Simulation summary

Compound  Symmetry  System  Theory  Median heat-carrier MFP [nm]  Median group velocity of heat-carrying phonons [km/s]  Median relaxation time of heat-carrying phonons [ps]
Fe$_2$P$_2$O$_7$  P2$_1$/c  absolute temperature 300 K  r2SCAN+U  3.3  2.8  1.3
Mg$_4$TeSe$_2$S  P$\bar{4}$m2  absolute temperature 600 K  r2SCAN+rVV10  24  2.2  13
RbRa2Ni2F9  R3m  at 300 K  r2SCAN+U  18  2.0  7.7
Sn$_2$ZrBa$_3$O$_9$  P$\bar{3}$m1  absolute temperature 300 K  r2SCAN  20  3.1  7.9
CoCaN  P4$_2$/mmc  absolute temperature 600 K  r2SCAN  11  3.8  3.1
Fe$_2$Ca$_3$N$_4$  Imm2  absolute temperature 600 K  r2SCAN  6.9  2.9  2.3
ZnCaF$_4$  I4$_1$/a  absolute temperature 300 K  r2SCAN  3.7  2.5  1.3
La$_2$Ba$_2$Se$_5$  Cmce  absolute temperature 600 K  r2SCAN+rVV10  8.4  2.0  3.5
SnNi$_2$Ti$_2$Sb  I$\bar{4}$2d  absolute temperature 600 K  r2SCAN  30  2.9  10
Th$_3$N$_4$  R$\bar{3}$m  absolute temperature 300 K  r2SCAN  28  2.5  13
Ta$_2$CoMg$_2$O$_8$  C2/c  absolute temperature 600 K  r2SCAN+U  15  2.7  5.4
AlGaCu$_2$S$_4$  I$\bar{4}$  absolute temperature 600 K  r2SCAN  120  3.1  38
FeCo$_2$F$_6$  P4$_2$/mnm  absolute temperature 300 K  r2SCAN+U  18  2.9  5.1
GdPS$_4$  I4$_1$/acd  absolute temperature 300 K  r2SCAN  73  2.3  24
InMg$_2$SbO$_6$  R3  absolute temperature 300 K  r2SCAN  79  3.8  18
BaY2O4  Cmcm  at 600 K  r2SCAN  14  3.0  4.7